First-principles data

Within GGA-PBEsol, the neutral Rh(Ca) defect (site 2 of 2) in monoclinic Ca3 Cu1 O6 Rh1 (C2/c, no. 15) (44-atom host supercell) is found to have a mean outward relaxation of the nearest neighbours around the defect of 0.014 Å and a maximum displacement of a host atom from its unrelaxed position of 0.281 Å.
Within r²SCAN, the neutral v(Sb) defect in tetragonal Mn1 Ni5 Sb1 (P4/mmm, no. 123) (28-atom host supercell) is found to have a mean outward relaxation of the nearest neighbours around the defect of -0.030 Å and a maximum displacement of a host atom from its unrelaxed position of 0.038 Å.